Calculated properties

Pb2TeI2 (P-3m1) (carriers: electrons) was studied in a calculation of masses (PBEsol's bands fitted to HSE06's, with spin-orbit coupling), where its smallest HSE06 direct gap between the first and second conduction bands near the band edge equals 1.19 eV and its minimum vertical separation between the two lowest conduction bands near the CBM (HSE06, up to 5 eV) equals 1.19 eV.